Within r2SCAN, KSH in P21/m is found to have an elastic constant (C46) of 1.3 GPa.
Within r2SCAN, Ag4SnSe5 in I4/m is found to have an elastic constant (C16) of 9.9 GPa.
Sr₂Au₃GaAl₄ intermetallic in #115 was studied in r2SCAN, where its elastic constant (C11) equals 129 GPa, its elastic constant (C12) equals 37.4 GPa, its elastic constant (C13) equals 64.2 GPa, its elastic constant (C33) equals 119 GPa, its elastic constant (C44) equals 28.5 GPa and its elastic constant (C66) equals 25.8 GPa.
Within r2SCAN, La3SbO7 in Cmcm is found to have an elastic constant (C44) of 57.9 GPa, an elastic constant (C55) of 87.6 GPa and an elastic constant (C66) of 70.6 GPa.
Within r2SCAN+rVV10, barium aluminum telluride (BaAl₄Te₇) in #7 is found to have an elastic constant (C11) of 57.8 GPa, an elastic constant (C12) of 18.0 GPa, an elastic constant (C13) of 15.8 GPa, an elastic constant (C22) of 46.9 GPa, an elastic constant (C23) of 16.1 GPa and an elastic constant (C33) of 44.7 GPa.
Ti2RuS4 in C2/m was studied in r2SCAN, where its elastic constant (C44) equals 74.2 GPa, its elastic constant (C55) equals 77.1 GPa, its elastic constant (C66) equals 77.5 GPa, its elastic constant (C15) equals -10.7 GPa, its elastic constant (C25) equals 16.3 GPa and its elastic constant (C35) equals 34.2 GPa.
NiCu₃ intermetallic in #166 was studied in r2SCAN, where its elastic constant (C11) equals 303 GPa, its elastic constant (C12) equals 129 GPa, its elastic constant (C13) equals 106 GPa, its elastic constant (C33) equals 319 GPa, its elastic constant (C44) equals 57.4 GPa and its elastic constant (C14) equals 32.3 GPa.
Within r2SCAN, ZrOsP in Pnma is found to have an elastic constant (C44) of 140 GPa, an elastic constant (C55) of 139 GPa and an elastic constant (C66) of 122 GPa.
Nb₂BAs in #194 was studied in r2SCAN, where its elastic constant (C11) equals 316 GPa, its elastic constant (C12) equals 118 GPa, its elastic constant (C13) equals 140 GPa, its elastic constant (C33) equals 369 GPa and its elastic constant (C44) equals 190 GPa.
BaRh₂Ge₄S₆ in #61 was studied in r2SCAN, where its elastic constant (C44) equals 34.7 GPa, its elastic constant (C55) equals 42.0 GPa and its elastic constant (C66) equals 37.4 GPa.
GaBrCl in #12 was studied in r2SCAN+rVV10, where its elastic constant (C11) equals 39.4 GPa, its elastic constant (C12) equals 5.7 GPa, its elastic constant (C13) equals 19.2 GPa, its elastic constant (C22) equals 13.1 GPa, its elastic constant (C23) equals 10.8 GPa and its elastic constant (C33) equals 48.8 GPa.
Within r2SCAN, LaYCu₂O₂Se₂ in #99 is found to have an elastic constant (C11) of 178 GPa, an elastic constant (C12) of 48.5 GPa, an elastic constant (C13) of 58.4 GPa, an elastic constant (C33) of 107 GPa, an elastic constant (C44) of 18.3 GPa and an elastic constant (C66) of 45.5 GPa.
Y₃MgPd₄ intermetallic in #123 was studied in r2SCAN, where its elastic constant (C11) equals 144 GPa, its elastic constant (C12) equals 68.8 GPa, its elastic constant (C13) equals 70.8 GPa, its elastic constant (C33) equals 139 GPa, its elastic constant (C44) equals 27.7 GPa and its elastic constant (C66) equals 34.5 GPa.
Ni₂In₃ intermetallic in #164 was studied in r2SCAN, where its elastic constant (C11) equals 172 GPa, its elastic constant (C12) equals 80.7 GPa, its elastic constant (C13) equals 66.0 GPa, its elastic constant (C33) equals 219 GPa, its elastic constant (C44) equals 58.8 GPa and its elastic constant (C14) equals 2.6 GPa.
AgVP₂O₇ in #14 was studied in r2SCAN+U, where its elastic constant (C44) equals 73.7 GPa, its elastic constant (C55) equals 37.0 GPa, its elastic constant (C66) equals 52.8 GPa, its elastic constant (C15) equals -2.6 GPa, its elastic constant (C25) equals -14.0 GPa and its elastic constant (C35) equals 3.9 GPa.
Within r2SCAN+rVV10, C₂H₁₂Cl₂N₈O₁₀Sr in #2 is found to have an elastic constant (C11) of 40.5 GPa, an elastic constant (C12) of 16.5 GPa, an elastic constant (C13) of 17.6 GPa, an elastic constant (C22) of 30.7 GPa, an elastic constant (C23) of 15.2 GPa and an elastic constant (C33) of 39.5 GPa.
Within r2SCAN+U+rVV10, CoSb2O3Br2 in P-1 is found to have an elastic constant (C45) of 0.8 GPa, an elastic constant (C46) of 0.1 GPa and an elastic constant (C56) of 0.9 GPa.
Within r2SCAN, strontium selenate (SrSeO₄) in #141 is found to have an elastic constant (C11) of 123 GPa, an elastic constant (C12) of 14.4 GPa, an elastic constant (C13) of 40.8 GPa, an elastic constant (C33) of 171 GPa, an elastic constant (C44) of 26.9 GPa and an elastic constant (C66) of 2.3 GPa.
Within r2SCAN+U, calcium chromium vanadium oxide (Ca₂CrVO₇) in #8 is found to have an elastic constant (C44) of 39.3 GPa, an elastic constant (C55) of 45.0 GPa, an elastic constant (C66) of 30.1 GPa, an elastic constant (C15) of -7.6 GPa, an elastic constant (C25) of 21.8 GPa and an elastic constant (C35) of 5.2 GPa.
strontium manganese oxide (Sr₂Mn₃O₈) in #12 was studied in r2SCAN+U, where its elastic constant (C46) equals 1.6 GPa.
Sc₃HfBi₄ intermetallic in #65 was studied in r2SCAN+rVV10, where its elastic constant (C44) equals 27.1 GPa, its elastic constant (C55) equals 72.9 GPa and its elastic constant (C66) equals 27.1 GPa.
La2I5 in P21/m was studied in r2SCAN+rVV10, where its elastic constant (C11) equals 24.4 GPa, its elastic constant (C12) equals 14.2 GPa, its elastic constant (C13) equals 13.6 GPa, its elastic constant (C22) equals 43.6 GPa, its elastic constant (C23) equals 16.8 GPa and its elastic constant (C33) equals 38.2 GPa.
La3Rh2Cu2Si4 in Immm was studied in r2SCAN, where its elastic constant (C11) equals 206 GPa, its elastic constant (C12) equals 74.8 GPa, its elastic constant (C13) equals 66.6 GPa, its elastic constant (C22) equals 175 GPa, its elastic constant (C23) equals 80.4 GPa and its elastic constant (C33) equals 186 GPa.
CaCuP₄O₁₂ in #15 was studied in r2SCAN, where its elastic constant (C44) equals 23.9 GPa, its elastic constant (C55) equals 30.3 GPa, its elastic constant (C66) equals 22.1 GPa, its elastic constant (C15) equals 9.8 GPa, its elastic constant (C25) equals -0.8 GPa and its elastic constant (C35) equals 0.3 GPa.